Simulation summary

With RPA, on RPBE's structures, we obtain for the PrPd₂Cu₂Ag (101) surface (Imm2, orthorhombic) an adsorption energy of H in the RPA of -0.51 eV, an adsorption energy of CO in the RPA of -0.62 eV and an adsorption energy of H less that of CO in the RPA of 0.12 eV.